RhFeTi2 [Fm-3m], neutral vacant Fe site (VFe), iron chemical potential at its upper limit / r2SCAN / energy of formation: 1.14 eV
Er5CsS8 [C2/m] / HSE06 (remark: 4f levels left out) / calculated direct band gap: 3.16 eV
Au2RhY8 [C2/m] / r2SCAN / local magnetic moment on Rh: 0.06 μ_B
W8Nb2Ta [C2/m] / r2SCAN / shear modulus μ: 125 GPa / Young modulus: 326 GPa / Poisson ratio (ν): 0.31 / mass density: 16.9 g/cm^3 / bulk modulus of elasticity: 280 GPa / A^U: 0.11
Si(001) covered by HfSi2, with interfacial Ti / r2SCAN with HSE06 band edges (remark: this method failed its lab check) / electron barrier height: 0.33 eV / hole barrier height: 0.79 eV
AlPTe4 [P-42c] / r2SCAN+rVV10 shifted to the HSE06 gap / calculated absorption threshold measured from the band-gap energy: 0.80 eV / energy at which direct absorption first reaches 10 per micrometre: 2.01 eV / α_direct at λ = 589 nm: 11 per μm / ideal solar cell efficiency η (thickness L = 0.5 μm, direct absorption): 14.8 %
C32H24Cl2Cu2N4O6 [P-1] / r2SCAN+rVV10 / calculated direct band gap: 1.66 eV
InSmBa2Se5 [Cmc21], (010) slab, terminated by Se over InSe / r2SCAN+rVV10 (remark: 4f levels left out) / energy of occupied surface states above the valence band maximum: 0.59 eV / azimuthally averaged tensile surface stress: 0.4 N/m
Y3Ir7Ga2 [R-3m] / r2SCAN / ε′(633 nm): -8.1 / imaginary permittivity ε″ at 633 nm: 28
RaRbF6 [Pm-3], uniaxial [001] strain of +2% / PET-MAD-S 1.6 (machine-learned potential) / lowest zone-centre optic mode frequency (negative when imaginary): 95.11 cm^-1
Co3AgBa2F12 [C2/m] / r2SCAN+U / B/G ratio: 2.31 / longitudinal wave velocity: 4.05 km/s / shear-wave speed cs: 2.12 km/s / average elastic wave velocity vm: 2.37 km/s / Debye temperature TD: 292 K / lower limit of lattice thermal conductivity: 0.79 W m-1 K-1
Ag2CuPt [Pmm2] / r2SCAN / Pt 5d partial density of states at the Fermi level per eV per Pt atom: 0.32 / Cu 3d partial density of states at the Fermi level per eV per Cu atom: 0.15 / Ag 4d partial density of states at the Fermi level per eV per Ag atom: 0.045
Ca2LaSiN [P4/mmm] / r2SCAN / density of states at the Fermi level: 0.024 per eV per atom
PdRuNiTa [Pmmm] / r2SCAN / elastic stiffness C11: 370 GPa / elastic stiffness C12: 231 GPa / elastic stiffness C13: 190 GPa / elastic stiffness C22: 360 GPa / elastic stiffness C23: 180 GPa / elastic stiffness C33: 339 GPa
Al13La16 [P-62m] / r2SCAN / formation energy from the elements: -0.42 eV/atom
Bi2PbTl2 [I4mm], (107) slab / r2SCAN+rVV10 (remark: perhaps lowered by a distortion) / surface energy per unit area: 0.38 J/m²
PuMnLi2Se4 [P2/m] / HSE06 / calculated Eg: 0.22 eV
Ni2GeO4 (nickel orthogermanate) [Fd-3m] / r2SCAN+U / ΘCW: 7.2 K [experiment: Curie-Weiss temperature = -200 K (spinel, approximate, Curie-Weiss fit above 900 K, magnetic susceptibility)]
InBa2O3F [P4/nmm], In antisite on the Ba site (InBa), 2c site (0.25, 0.25, 0.38), most favorable growth conditions for this defect / r2SCAN with HSE06 band edges (remark: further charges may be stable) / defect formation enthalpy with the Fermi energy at midgap: 0.80 eV
La4Bi3Te [P2/c], -1% biaxial strain in the (100) plane / PBEsol / DOS near EF (about ±0.4 eV): 0.362 states/eV per atom / strain energy Es: 1.576 meV atom⁻¹ / average in-plane stress (σxx + σyy)/2 (tensile > 0): -0.734 GPa
Au2P3 [C2/m] / r2SCAN + SOC (remark: The undoped crystal's own electrons and holes change the coefficient by 10 μV/K or more up to 10²⁰ per cm³ at 300 K, up to 10²⁰ at 600 K and up to 10²⁰ at 900 K, and the second set's often at heavier doping and lower temperature too. Those values hang on the overlap, and on giving electrons and holes the same relaxation time. r2SCAN can close a real gap. HSE06 gives these bands no gap) / σ/τ (undoped, best-conducting axis, 300 K): 25 ×10¹⁸ per Ω m s / σ/τ (undoped, best-conducting axis, 600 K): 28 ×10¹⁸ per Ω m s / σ/τ (undoped, best-conducting axis, 900 K): 32 ×10¹⁸ per Ω m s / undoped electrical conductivity normalised by relaxation time τ (second principal axis, 300 K): 7.0 ×10¹⁸ per Ω m s / undoped electrical conductivity normalised by relaxation time τ (second principal axis, 600 K): 8.2 ×10¹⁸ per Ω m s / undoped electrical conductivity normalised by relaxation time τ (second principal axis, 900 K): 10 ×10¹⁸ per Ω m s
Ti(TeO3)2 [P21/c] / r2SCAN / ε∞: 4.58 / ionic contribution to the dielectric constant: 20.1 / real part of the refractive index: 2.14 / linear birefringence: 0.163 / normal-incidence reflectance below the band gap: 0.132 / electronic dipole polarizability: 17.9 Å³ per formula unit
GaRuMnTa [F-43m] / r2SCAN / Mn-site μ_spin magnitude (incl. SOC): 3.29 μ_B
V36Rh17IrC18 [P-6m2] / r2SCAN / compression modulus: 261 GPa
MoTa7 [Cmmm] / r2SCAN / unscreened intraband plasma energy: 7.20 eV / minimum unscreened plasma energy over polarizations: 6.54 eV / position of the lowest plasmon resonance: 22.15 eV / negative of the ratio of the real to the imaginary part of the permittivity at 633 nm: 0.14 / percentage of solar radiation absorbed by an opaque slab: 34 % / fraction of daylight transmitted by a 10-nm-thick film: 32 %
MoBr6 [P-31m], at 3 GPa / r2SCAN+D3(BJ) / lattice parameter along the a axis: 6.094 Å / length of lattice vector c: 5.594 Å / mass density: 5.311 g/cm^3 / average nearest-neighbour interatomic distance: 2.447 Å / shortest Br–neighbor distance in the first coordination shell: 2.447 Å / maximum distance from Br to its first-shell neighbors: 2.447 Å
amorphous Sn42Zn27Al25Ga6 oxide / r2SCAN+rVV10 (remark: a learned potential made the glass) / Cahill-Watson-Pohl minimum thermal conductivity at T = 300 K: 1.0 W m-1 K-1 / Cahill–Pohl κ_min in the high-temperature limit: 1.2 W m-1 K-1 / P-wave velocity VP: 5.44 km/s / shear wave velocity: 2.90 km/s
MnTi3P6O24 [R3] / HSE06 / maximum magnitude of the atomic-sphere moment μ(Mn): 2.53 μ_B / maximum magnitude of the atomic-sphere moment μ(O): 0.25 μ_B
Ba3Sb2O [Pbam] / r2SCAN+rVV10 (remark: without LO-TO splitting) / top zone-centre optical mode: 312 cm^-1
Pd2FeMn [P4/mmm], (103) slab / r2SCAN / work function φ: 4.46 eV
Bi2LiCs5 [P63/mmc] / r2SCAN+rVV10 / mean atomic volume: 51.9 Å³/atom
NpIn3Y2Te6 [C2/m] / HSE06 / calculated Eg: 0.38 eV